## K2TaNbO6 in P4mm
r2SCAN shifted to the HSE06 gap results
photon energy hν at the 1 per micron onset of direct absorption: 4.01 eV
calculated absorption onset energy minus bandgap: 0.81 eV
photon energy hν at the 10 per micron onset of direct absorption: 4.18 eV
α at 589 nm (direct transitions only): 0.00 per μm
theoretical maximum power conversion efficiency of a 0.5 μm thick solar cell from direct absorption: 0.0 %

## cubic Cd3ZnS4 in P-43m, neutral S vacancy defect (Vac_{S}), under sulfur-rich conditions
r2SCAN results
defect formation energy (no ionic relaxation): 3.86 eV
change in total magnetization: 0.0 μ_B

## orthorhombic Co2(SeO3)F2 in Pnma
r2SCAN+U results
electron effective mass along the a axis: 8.1 mₑ

## La2Au4GaSi3 in P-4m2
r2SCAN results
L* (CIELAB colour): 76
CIE a*: -2
b* value: -1
chroma C*: 2

## tetragonal SnPb3 in P-4m2
PBEsol+D3(BJ) results
mean density of states in a window of roughly ±0.4 eV centred on EF: 0.265 states/eV per atom

## tetragonal Ag2AuAsS4 in I-4
HSE06 + SOC results
thermoelectric power of the undoped crystal parallel to the a axis at 600 K: -504 μV/K
thermoelectric power of the undoped crystal parallel to the a axis at 900 K: -328 μV/K
intrinsic c-axis thermopower at 600 K: -506 μV/K
intrinsic c-axis thermopower at 900 K: -341 μV/K

## monoclinic Sc4CoBi in C2/c
r2SCAN results
EFG Vzz (Co): -2.43 ×10²¹ V/m²
EFG asymmetry parameter η at the Co site: 0.78
magnitude of e²qQ/h at the Co site: 24.7 MHz
max. NQR freq. (Co): 4.95 MHz
EFG Vzz (Bi): 27.3 ×10²¹ V/m²
EFG asymmetry parameter η at the Bi site: 0.23

## Ca3BiP in Pnma
r2SCAN and r2SCAN+rVV10 results
static k value: 20

## orthorhombic CuAu3Al in Cmcm
r2SCAN results
stiffness coefficient c44: 53.5 GPa
stiffness coefficient c55: 19.1 GPa
stiffness coefficient c66: 49.7 GPa

## orthorhombic Re3Os13(122) in Amm2
r2SCAN results
surface formation energy: 3.2 J/m2

## TiSiC2 in R3m
PBEsol results
remark: doubtful
hole effective mass mh* harmonically averaged over directions: 1.752 mₑ

## monoclinic SnNTe in P2_1/c
r2SCAN+rVV10 results
in-plane conduction-band effective mass: 0.12 mₑ
electron density-of-states effective mass: 2.8 mₑ
effective density of states for electrons at room temperature: 1.2e+20 per cm³
E_CB2 − E_CB1: 0.00 eV
mh: 0.090 mₑ
in-plane hole effective mass: 0.060 mₑ

## orthorhombic antimony(III) telluride(201) in Pnma
r2SCAN+rVV10 results
surface formation energy: 0.2 J/m2

## o-hafnia in Pca2_1, Vac_{O} migration, ion charge: -2, path: the easiest
r2SCAN on a learned potential's paths results
migration energy ΔEm: 0.61 eV

## tetragonal CuGa3As2Te2 in P-4m2, interstitial Ag atom (Ag_{i})
the study of a defect (r2SCAN+rVV10, against HSE06's band edges) results
E_form (mid-gap Fermi level, growth conditions favoring the defect): 1.40 eV
energy to form the interstitial from its elemental reservoir at a mid-gap Fermi level: 1.40 eV

## triclinic Lu(ClO4)3·3H2O in P-1
r2SCAN+rVV10 shifted to the HSE06 gap results
refractive index at 589 nm nearly normal to the ac plane: 1.60
principal refractive index at 589 nm (38° from a): 1.61
refractive index at 48° from [001] at a wavelength of 589 nm: 1.62

## orthorhombic Y2MnCo in Amm2
r2SCAN + SOC results
Co orbital moment for magnetization along the a axis: 0.053 μ_B
Co orbital magnetic moment (spin quantization axis along b): 0.055 μ_B

## orthorhombic Rb5NdO4 in Pbca
r2SCAN results
remark: 4f moments left out
magnetic moment: 0.0 μB/atom

## orthorhombic LiNdGe2 in Pnma
r2SCAN results
bare Drude plasma energy: 2.57 eV
lowest unscreened intraband plasma energy over electric-field directions: 1.93 eV
lowest volume plasmon energy Ep: 14.79 eV
fraction of incident sunlight absorbed by an opaque specimen: 53 %
visible transmittance T_vis at a film thickness of 10 nm: 27 %
width of the hyperbolic region: 0.00 eV

## P6/mmm MgB2(10-10) on Immm K2PtS2(011)
r2SCAN+rVV10 results
d_min (film–substrate): 1.95 Å
interface dipole (ID): 2.85 eV

## rhombohedral CaZnPH(11-20) in R-3m, 4.0 Å slab
LDA results
calculated Eg^dir: 1.877 eV

## thortveitite-type indium disilicate
DD-RSH-CAM results
calculated Eg^dir: 6.638 eV

## monoclinic Sr5Ag5Zn2 in C2/m
r2SCAN results
Ag 4d electron count per atom (filled states): 9.9
centre of gravity of the occupied Ag 4d states with respect to the Fermi energy: -5.02 eV
Zn 3d electron count per atom (filled states): 10
centre of gravity of the occupied Zn 3d states with respect to the Fermi energy: -7.63 eV

## rhombohedral neptunyl fluoride in R-3m
r2SCAN+rVV10 results
mh (∥ ab): 49 mₑ